DFT results

formula & space group & system & functional & remark & result \\
\hline
Ba8Au2Zn & P1 & - & r2SCAN meta-GGA & - & total spin magnetization with SOC 0.35 μB per formula unit \\
triclinic CaSi$_{2}$O$_{5}$ & - & C substitutional on O (C$_\text{O}$), Wyckoff position 2i (0.07, 0.2, 0.39), at the chemical potential limit that most favours the defect & r2SCAN with HSE06 band edges & further charges may be stable & defect formation energy at the valence band maximum (q = +4) -4.25 eV; defect formation energy at the valence band maximum (q = +3) -2.90 eV; defect formation energy at the valence band maximum (q = +1) 1.98 eV; defect formation energy at the valence band maximum (q = 0) 4.22 eV; defect formation energy at the valence band maximum (q = -1) 7.71 eV \\
zinc titanium nitride & P3m1 & - & r2SCAN meta-GGA & - & E above hull 44 meV per atom; crystal binding energy relative to isolated atoms 4.95 eV/atom; ρ 5.54 g cm⁻³ \\
InP3O9 & Cc & at 600 K & r2SCAN meta-GGA & - & percentage ratio of third-order to harmonic forces under classical thermal sampling 18; percent 4-phonon contribution to τ⁻¹ of heat-carrying phonons 48; tunnelling contribution as a percentage of thermal conductivity 59 \\
BiAlS$_{3}$ & P2$_{1}$/c & calculated at 300 K & r2SCAN+rVV10 & - & phonon frequency below which 50% of the heat is carried 29 cm⁻¹; phonon frequency below which 90% of the heat is carried 119 cm⁻¹ \\
Ge2ON2 & Cmc21 & Ge vacancy, in equilibrium with the phases into which the crystal would decompose & r2SCAN with HSE06 band edges & further charges may be stable & formation energy with the Fermi level at midgap 6.80 eV \\
Lu$_{5}$Cu$_{4}$Zr$_{10}$N$_{20}$ & C2/m & - & r2SCAN meta-GGA & - & bulk modulus K 177 GPa \\
LiIrSb & P4/nmm & - & r2SCAN meta-GGA & - & imaginary dielectric function ε$_{2}$ (interband only) at 3 eV 7.5; imaginary dielectric function ε$_{2}$ (interband only) at 5 eV 7.6 \\